{"formula": "Fr2ThI6", "sg": "P-3m1", "xc": "r2SCAN meta-GGA", "unit cell volume (Z = 1) [Å³]": 452.6}
{"formula": "MgSi3", "sg": "R-3m", "xc": "r2SCAN meta-GGA", "unit cell volume (hexagonal axes) [Å³]": 465.8, "number of atoms in the cell": 24}
{"formula": "La2RuAlO6", "sg": "P4/mmm", "xc": "DFT (PBEsol)", "unit cell volume [Å³]": 114.2, "number of atoms in the cell": 10}
{"formula": "PtGeSb", "sg": "P21/c", "xc": "DFT (PBEsol)", "unit cell volume (Z = 4) [Å³]": 242.9}
{"formula": "MnFeCoNi", "sg": "P3m1", "xc": "PET-OMat-S (machine-learned potential)", "unit cell volume (4 atoms) [Å³]": 41.90}
{"formula": "LuMn6Ge6", "sg": "P6/mmm", "xc": "r2SCAN meta-GGA", "unit cell volume (Z = 1) [Å³]": 186.5}
{"formula": "ordered In0.8Al0.2Sb", "sg": "I-4m2", "xc": "HSE06 hybrid DFT", "unit cell volume (20 atoms) [Å³]": 676.7, "volume per atom [Å³]": 33.83}
{"formula": "eskolaite (Cr2O3)", "xc": "DFT (PBEsol)", "remark": "not the ground state", "unit cell volume (hexagonal axes) [Å³]": 287.3, "number of formula units Z": 6}
{"formula": "Pb6S5Se", "sg": "P-3m1", "xc": "r2SCAN+SOC", "unit cell volume (12 atoms) [Å³]": 323.2}
{"formula": "K2CaF4", "sg": "I4/mmm", "xc": "r2SCAN meta-GGA", "unit cell volume (Z = 2) [Å³]": 257.2}
{"formula": "super-tetragonal BiFeO3", "xc": "r2SCAN+U", "unit cell volume (5 atoms) [Å³]": 66.30}
{"formula": "Al4PN2Sb", "sg": "P-4m2", "xc": "DFT-LDA", "unit cell volume [Å³]": 125.4, "number of atoms in the cell": 8}